compound & symmetry & functional & direct absorption edge (α = 1 μm⁻¹) [eV] & computed onset–gap separation (E$_{onset}$ − E$_{gap}$) [eV] & direct absorption edge (α = 10 μm⁻¹) [eV] & direct absorption coefficient at 589 nm [per μm] & ideal solar conversion efficiency of a 0.5 micron thick PV cell without phonon-assisted absorption [%] \\
\hline
Rb2HfS3 & Cmcm & r²SCAN+rVV10 shifted to the HSE06 gap & 2.86 & 0.03 & 3.06 & 0.00 & 6.2 \\
Ge$_2$SiS$_4$ & P2$_1$/c & r²SCAN+rVV10 shifted to the HSE06 gap & 3.23 & 0.18 & 3.51 & 0.00 & 2.6 \\
CaHf(SO$_4$)$_3$ & R3c & r²SCAN shifted to the HSE06 gap & 6.73 & 0.04 & 6.93 & 0.00 & 0.0 \\
Rb$_3$KAg$_2$H$_6$ & P$\bar{3}$m1 & r²SCAN shifted to the HSE06 gap & 3.51 & 0.30 & 3.73 & 0.00 & 1.4 \\
C10H9Cl2NO3 & P-1 & r²SCAN+rVV10 shifted to the HSE06 gap & 4.84 & 0.02 & 4.84 & 0.00 & 0.0 \\
Na$_2$PtTeO$_6$ & P$\bar{3}$1c & r²SCAN shifted to the HSE06 gap & 4.14 & 0.14 & 4.43 & 0.00 & 0.0 \\
CsRbPtH$_2$ & R3m & r²SCAN+rVV10 shifted to the HSE06 gap & 3.37 & 0.14 & 3.53 & 0.00 & 1.8 \\
K$_2$Pt(CN)$_4$Cl$_2$ & P2$_1$/c & r²SCAN shifted to the HSE06 gap & 4.32 & 0.35 & 5.13 & 0.00 & 0.0 \\
Ti2VO6 & P42/mnm & r²SCAN+U shifted to the HSE06 gap & 2.88 & 0.09 & 3.99 & 0.00 & 4.9 \\
sodium dimolybdate & P$\bar{1}$ & r²SCAN shifted to the HSE06 gap & 5.34 & 0.08 & 5.43 & 0.00 & 0.0 \\
C$_{14}$H$_{14}$S$_2$ & P2$_1$/c & r²SCAN+rVV10 shifted to the HSE06 gap & 4.23 & 0.00 & 4.54 & 0.00 & 0.0 \\
Ca$_2$Fe(BO$_3$)$_2$ & C2/m & r²SCAN+U shifted to the HSE06 gap & 4.83 & 1.04 & 6.03 & 0.00 & 0.0 \\
CsNa$_2$CuBr$_4$ & Cmcm & r²SCAN+rVV10 shifted to the HSE06 gap & 4.03 & 0.09 & 4.80 & 0.00 & 0.0 \\
NaLi$_2$AsS$_4$ & I$\bar{4}$2m & r²SCAN shifted to the HSE06 gap & 3.67 & 0.64 & 3.96 & 0.00 & 0.9 \\
LiBi$_2$Cl$_7$ & P$\bar{1}$ & r²SCAN+rVV10 shifted to the HSE06 gap & 4.47 & 0.34 & 4.60 & 0.00 & 0.0 \\
YSbI6 & C2 & r²SCAN shifted to the HSE06 gap with spin–orbit coupling & 2.82 & 0.05 & 2.93 & 0.00 & 6.6 \\